When Al12Ca (space group I4/mmm, #139) is calculated with r²SCAN, the width of the hyperbolic region is 0.00 eV and the ⟨ε_2^inter⟩ (800–2500 nm) is 96.